compound & space group & functional & volume of the unit cell (16 atoms) [Å³] & volume per atom [Å³] \\
\hline
RuPdGa2 & Fm-3m & GGA-PBEsol & 219.9 & 13.75 \\